First-principles data

[PBEsol] Al3InN4 in P3m1, trigonal: volume of the unit cell = 93.18 Å³, number of formula units Z = 1